GaVTe4 (P2/m) was studied in optB88-vdW, where its magnetic moment equals 0.00 μB per formula unit. Within r²SCAN+rVV10, Hg2Si2Sb3P (C2) is found to have a total magnetic moment of 0.00 μB/formula unit.